Calculated properties

crystal & symmetry & method & remark & result \\
\hline
rock-salt strontium monotelluride & Fm$\bar{3}$m, #225 & r2SCAN+rVV10 & - & net spin moment 0.00 μB/atom \\
La$_3$CuAl$_3$Ge$_2$ & P$\bar{6}$2m, #189 & r²SCAN & - & unscreened Drude ħω_p 2.74 eV; smallest principal Drude plasma energy ħω_p 2.35 eV; first (lowest) plasmon energy 13.56 eV; opaque-surface solar absorptance α$_{sol}$ 43 %; VLT (10 nm film) 17 %; spectral extent of optical hyperbolicity 0.00 eV \\
Sr$_2$MnSnO$_6$ & Fm$\bar{3}$m, #225 & r2SCAN+U & - & electron effective mass m* 0.49 m0 \\
IrWO$_6$ & P2$_1$/c, #14 & r²SCAN & without LO-TO splitting & highest optical phonon frequency at Γ 1010 cm-1 \\